First-principles data

Mg5Pd (P-62m, No. 189) by r²SCAN -> volume of the conventional unit cell 116.6 Å³, number of formula units Z 1, volume per atom 19.44 Å³
cubic double perovskite barium yttrium tantalate by GGA-PBE -> volume of the conventional unit cell (Z = 4) 616.4 Å³